First-principles data

| crystal | space group | system | method | result |
|---|---|---|---|---|
| Hf<sub>7</sub>O<sub>10</sub>F<sub>8</sub> | P2/m, no. 10 | - | DFT-HSE06 | computed band gap 5.70 eV |
| MgIn<sub>3</sub> | I4/mmm, no. 139 | - | DFT-PBE | magnetic moment per atom 0.00 μB/atom |
| NaSiH3 | Pnma | - | DFT-r2SCAN | V/N 12.2 Å^3/atom |
| ZrSnS4 | P2/m | sheet, 2 layers | PET-OMat-S+D3(BJ) (machine-learned potential) | cleavage energy 0.38 J/m² |
| WVN<sub>2</sub> | P-6m2, no. 187 | - | PET-OMAD-S (machine-learned potential) | G<sub>Hill</sub> 193.0 GPa; isotropic Young's modulus in the Voigt–Reuss–Hill (VRH) scheme 486.3 GPa; C<sub>11</sub> 573.0 GPa; C<sub>12</sub> 190.7 GPa; C<sub>13</sub> 208.9 GPa; C<sub>33</sub> 685.0 GPa |
| CoMoSi<sub>4</sub> | P4/mmm, no. 123 | - | DFT-PBEsol | density ρ 5.936 g cm⁻³; mean NN distance 2.387 Å; lattice constant a 3.174 Å; unit-cell parameter c 7.418 Å; ⟨d<sub>NN</sub>⟩ (Co site, 14-fold coordination) 2.688 Å |
| PSBr | Ama2, no. 40 | - | the Bethe-Salpeter equation (on r2SCAN's bands) | S<sub>1</sub> exciton binding energy (BSE) 0.430 eV; splitting between the lowest singlet and the lowest bright exciton 0.000 meV; total oscillator strength f<sub>tot</sub> of the first bright exciton 0.79 per nm³; oscillator strength of the first bright exciton along its strongest polarization direction 2.4 per nm³; energy of the lowest singlet exciton relative to the lowest triplet 296.3 meV |
| LaThIrC<sub>2</sub> | I4mm, no. 107 | - | DFT-r2SCAN | ΔH<sub>f</sub> -0.40 eV per atom |